[r²SCAN+D3(BJ)] ThOHCl (R-3m), sheet, 3 layers: cleaving energy = 0.25 J/m²
[r²SCAN] HfRhPdSn (F-43m), on the lattice of HfRhNiSn: minimum optical phonon frequency ω_min at the Γ point (imaginary modes negative) = 95.19 cm^-1
[r²SCAN+D3(BJ)] MgBeZnTe3 (P3m1), (11-20)-oriented surface, 6.4 Å film: calculated electronic band gap = 2.14 eV
[TPSS] Cs4HfO4 (C2/m) (remark: doubtful: it includes the strain energy of another functional's geometry): enthalpy of formation = -1.67 eV/atom
[HSE06+SOC] CaIn2F8 (C2/m), electrons: Seebeck coefficient α for a doping density of 1e+18/cm³ at 300 K = -422 μV/K, Seebeck coefficient α for a doping density of 1e+19/cm³ at 300 K = -230 μV/K, Seebeck coefficient α for a doping density of 1e+20/cm³ at 300 K = -78 μV/K
[HSE06+D3(BJ)] In3GaSe4 (R3m): calculated direct band gap = 1.108 eV
[GGA-PBEsol] In2B2N3Sb (Imm2): atomic volume = 18.3 Å³/atom
[r²SCAN] La2NiGe2 (C2/m): density of states at the Fermi level = 0.37 per eV per atom